{"compound": "Ti3Mn2In", "space_group": "P4/mmm, no. 123", "method": "r2SCAN meta-GGA", "unit cell volume (Z = 1) [Å³]": 90.06}
{"compound": "Cd2Zn2SeTe3", "space_group": "R3m", "method": "Stillinger-Weber (force field)", "cell volume V (hexagonal axes, 24 atoms) [Å³]": 708.6}
{"compound": "cubic perovskite LAO", "method": "GGA-PBEsol", "cell volume V (Z = 1) [Å³]": 54.03}
{"compound": "TaNbRu4Rh2", "space_group": "P4/mmm, no. 123", "method": "DFT-LDA", "volume of the unit cell [Å³]": 112.2, "number of formula units Z": 1}
{"compound": "CoGa4", "space_group": "Im-3m, no. 229", "method": "r2SCAN meta-GGA", "unit cell volume (10 atoms) [Å³]": 166.7}
{"compound": "CuIrO2", "space_group": "P-1, no. 2", "method": "r2SCAN meta-GGA", "conventional cell volume [Å³]": 880.8, "number of atoms in the cell": 80}
{"compound": "PbSiCSn", "space_group": "P3m1, no. 156", "method": "GGA-PBE", "cell volume V [Å³]": 90.76, "number of atoms in the cell": 4}
{"compound": "LiMnCl3", "space_group": "R-3, no. 148", "method": "GGA-PBEsol", "unit-cell volume (hexagonal axes) [Å³]": 592.9, "number of formula units Z": 6, "volume per atom [Å³]": 19.76}
{"compound": "La6Ge2I7", "space_group": "C2/m", "method": "r2SCAN+rVV10", "unit cell volume (30 atoms) [Å³]": 1139}
{"compound": "Ni7GeN", "space_group": "Pmma, no. 51", "method": "r2SCAN meta-GGA", "unit cell volume (Z = 2) [Å³]": 192.1}
{"compound": "Ti3Cu2Al4", "space_group": "C2/m, no. 12", "method": "GGA-PBEsol", "volume of the unit cell [Å³]": 266.7, "number of atoms in the cell": 18}
{"compound": "ZnBe(CN2)2", "space_group": "Cm, no. 8", "method": "r2SCAN meta-GGA", "cell volume V (Z = 2) [Å³]": 177.3}
{"compound": "Ga4Al2O9", "space_group": "P-1, no. 2", "method": "r2SCAN meta-GGA", "cell volume [Å³]": 301.8, "number of atoms in the cell": 30}
{"compound": "Cs2NaInF6", "space_group": "Fm-3m, no. 225", "method": "GGA-PBEsol", "cell volume [Å³]": 697.7, "number of atoms in the cell": 40, "volume per atom [Å³]": 17.44}
{"compound": "Ba2Au4Zn3Ga", "space_group": "P-4m2", "method": "MACE-MPA-0 (machine-learned potential)", "unit-cell volume [Å³]": 235.4, "number of atoms in the cell": 10}
{"compound": "Zr6Ni7Al16", "space_group": "Fm-3m, no. 225", "method": "r2SCAN meta-GGA", "unit-cell volume (Z = 4) [Å³]": 1735}